Simulation summary

1. monoclinic Ca2 O8 V3 (No. 12): r²SCAN+U elastic modulus c11 202 GPa, elastic modulus c12 71.7 GPa, elastic modulus c13 86.0 GPa, elastic modulus c22 205 GPa, elastic modulus c23 122 GPa, elastic modulus c33 231 GPa
2. Ta2NbCN2 (Pm): HSE06 average DOS within approximately ±0.2 eV of the Fermi level 0.166 states/eV per atom
3. cubic S8 Sc6 Y1 (No. 225): r2SCAN plasma frequency ωp 4.41 eV, root-mean-square Fermi velocity 6.04 ×10⁵ m/s, ρ0 × λ 16.2 ×10⁻¹⁶ Ω m²
4. monoclinic Al1 Nb1 (No. 11), on the lattice of VAl: HSE06 average DOS within approximately ±0.2 eV of the Fermi level 0.376 states/eV per atom, avg. Fermi velocity vF 5.710 10⁵ m/s
5. Al2P4S13 (P-1): r²SCAN+rVV10 exfoliation energy per unit area 11.7 meV/Å^2, energy of exfoliation 47 meV per atom, single-layer ionisation potential 6.49 eV, depth of the monolayer conduction band minimum below the vacuum level 3.74 eV
6. P63/mmc La(0001) on R-3 MgTiO3(0001): r²SCAN+rVV10 with HSE06 band edges (remark: this method failed a lab check: a barrier's change between two metals on one substrate) electron Schottky barrier 0.579 eV, hole Schottky barrier 4.69 eV
7. monoclinic Ag5 Au5 Sn2 (No. 12): r2SCAN unscreened Drude plasma frequency ħω_p 6.27 eV, unscreened plasma energy (minimum over polarisation directions) 5.87 eV, plasmonic figure of merit −ε′/ε″ at 633 nm 1.3, solar energy absorption of an opaque layer 22 %, daylight transmission at 10 nm thickness 29 %, hyperbolic bandwidth 0.00 eV
8. rhombohedral ordered ZrPtGe0.5Sn0.5 (No. 160): r2SCAN εs 19.8